Simulation summary

1. Zn3In4Te9 [C2, No. 5], light: sun, lifetime: 1, gap: HSE06, bands: semilocal: AMSET (on r2SCAN's bands) electron mobility in the cell 286.6 cm2/V·s, hole mobility in the cell 95.4 cm2/V·s
2. ZnGa2SnN4 [Pna2_1, No. 33]: AMSET (on r2SCAN's bands) electron mobility in the cell 1969.9 cm2/V·s, hole mobility in the cell 58.1 cm2/V·s